LaRhGa₄Si₂ (P4/mmm, tetragonal) was studied in BEEF-vdW, where its cell volume V equals 150.9 Å³ and its number of atoms in the cell equals 8. PdAg₃ (P6₃/mmc, hexagonal) was studied in r2SCAN+D3(BJ), where its cell volume V equals 130.0 Å³, its number of atoms in the cell equals 8 and its volume per atom equals 16.25 Å³. BiRuAl₂O₆ (R3, rhombohedral) was studied in PBE, where its cell volume V (hexagonal axes, 30 atoms) equals 324.4 Å³. MoCoNi₂ (P4/mmm, tetragonal) was studied in r2SCAN, where its cell volume V (Z = 1) equals 46.09 Å³ and its volume per atom equals 11.52 Å³. Within r2SCAN-L, Pb₂CdSe₂Te (P-3m1, trigonal) is found to have a cell volume V of 174.5 Å³ and a number of atoms in the cell of 6. Y6NbSe12 (R-3) was studied in r2SCAN, where its cell volume V (hexagonal axes, 57 atoms) equals 1527 Å³. Within r2SCAN+rVV10, Mn₂FePd₉ (P-3m1, trigonal) is found to have a cell volume V (Z = 1) of 173.6 Å³. Hg₄TeSO₈ (P2, monoclinic) was studied in MACE-MPA-0+D3(BJ) (machine-learned potential), where its cell volume V (Z = 1) equals 263.0 Å³. Mg₂HfSn₂Se₈ (P2₁2₁2₁, orthorhombic) was studied in r2SCAN+rVV10, where its cell volume V equals 1337 Å³, its number of atoms in the cell equals 52 and its volume per atom equals 25.71 Å³. Within r2SCAN+rVV10, AlS (R3m, rhombohedral) is found to have a cell volume V (hexagonal axes) of 261.0 Å³, a number of atoms in the cell of 12 and a volume per atom of 21.75 Å³. Within MACE-MPA-0 (machine-learned potential), Ti₂TaNi (P4/mmm, tetragonal) (remark: doubtful: it relaxed to a cell whose proportions differ from the given one's by over 8%) is found to have a cell volume V (4 atoms) of 62.15 Å³. Within r2SCAN+rVV10, C₁₃H₁₂FNO₄ (P-1, triclinic) is found to have a cell volume V of 572.3 Å³ and a number of atoms in the cell of 62. Within PBEsol, CrTiO2N (Cc) is found to have a cell volume V of 194.2 Å³ and a number of formula units Z of 4. Within PBEsol, Pb₃CdSe₂Te₂ (R-3m, rhombohedral) is found to have a cell volume V (hexagonal axes) of 698.3 Å³, a number of atoms in the cell of 24 and a volume per atom of 29.10 Å³. MgAl₃GeN₅ (P2₁, monoclinic) was studied in r2SCAN, where its cell volume V (20 atoms) equals 218.4 Å³. Ba₂CoAu (R3m, rhombohedral) was studied in PET-OMat-S (machine-learned potential), where its cell volume V (hexagonal axes) equals 455.0 Å³, its number of formula units Z equals 3 and its volume per atom equals 37.91 Å³. Within SCAN, kosmochlor (NaCrSi₂O₆) is found to have a cell volume V (40 atoms) of 417.2 Å³. HfSiAs (Pnma, orthorhombic) was studied in r2SCAN, where its cell volume V (12 atoms) equals 212.3 Å³. MgPt₂In (Fm-3m, cubic) was studied in mBEEF, where its cell volume V (16 atoms) equals 259.8 Å³. ZnCr₄Se₈ (F-43m, cubic) was studied in r2SCAN, where its cell volume V equals 1102 Å³, its number of atoms in the cell equals 52 and its volume per atom equals 21.20 Å³. Within r2SCAN, ZnTeO₄ (P2/c, monoclinic) is found to have a cell volume V of 133.8 Å³ and a number of formula units Z of 2. Sm₂Fe₄Co₁₃ (R3m, rhombohedral) was studied in PBE, where its cell volume V (hexagonal axes, Z = 3) equals 743.3 Å³. Within r2SCAN, ZnTiIrGa (F-43m) is found to have a cell volume V (Z = 4) of 230.0 Å³. Within PBEsol, Cs₂PbSnI₆ (P4/m, tetragonal) is found to have a cell volume V (10 atoms) of 463.0 Å³. SnSi₂O₆ (C222, orthorhombic) was studied in PBEsol, where its cell volume V equals 291.7 Å³, its number of atoms in the cell equals 18 and its volume per atom equals 16.21 Å³. Within r2SCAN+rVV10, HfGaSb (P4/nmm, tetragonal) is found to have a cell volume V (Z = 2) of 125.8 Å³. Within PET-OMat-S (machine-learned potential), B20 CoSi (P2₁3, cubic) is found to have a cell volume V of 86.88 Å³ and a number of formula units Z of 4. Bi₃Se₂S₂Cl (C2/m, monoclinic) was studied in r2SCAN+D4, where its cell volume V equals 436.2 Å³ and its number of formula units Z equals 2. Within r2SCAN, CuNO₃ (R-3c, rhombohedral) is found to have a cell volume V (hexagonal axes, 30 atoms) of 297.4 Å³. Within SevenNet-l3i5 (machine-learned potential), Si₃Ge₃N₈ (Cc, monoclinic) is found to have a cell volume V (56 atoms) of 651.7 Å³ and a volume per atom of 11.64 Å³. Within r2SCAN+rVV10, Ag2Cu2TiS4 (I-42m) is found to have a cell volume V of 362.3 Å³ and a number of atoms in the cell of 18. Within r2SCAN+rVV10, Li₃Nd₂SmTe₆ (C2/m, monoclinic) is found to have a cell volume V of 717.1 Å³ and a number of formula units Z of 2.